Computed values

## rhombohedral HfSn<sub>2</sub>S<sub>3</sub>Se<sub>3</sub> (space group R3, rhombohedral)
r2SCAN+D3(BJ) results
lowest optical phonon at the zone centre (negative if imaginary): 60.11 cm⁻¹

## trigonal Be<sub>3</sub>CdZn<sub>2</sub>Te<sub>6</sub> (space group P3m1, trigonal)
r2SCAN results
lowest optical phonon at the zone centre (negative if imaginary): 25.68 cm⁻¹
mean lattice thermal conductivity at 300 K: 7.659 W/(m K)
lattice thermal conductivity across the c axis at 300 K: 9.600 W/(m K)
mean lattice thermal conductivity at 300 K with a single isotope of each element: 8.083 W/(m K)

## rhombohedral RbK2ScCl6 (space group R-3), uniaxial strain ε = +1.5% along [11-20]
r2SCAN results
lowest optical phonon at the zone centre (negative if imaginary): 58.66 cm⁻¹
mean electronic relative permittivity: 2.441
long-wavelength refractive index (mean over directions): 1.562

## In2AlN3 (space group Cmc21)
PBEsol results
lowest optical phonon at the zone centre (negative if imaginary): 101.0 cm⁻¹
mean lattice thermal conductivity at 300 K: 47.62 W/(m K)
mean lattice thermal conductivity at 300 K with a single isotope of each element: 47.90 W/(m K)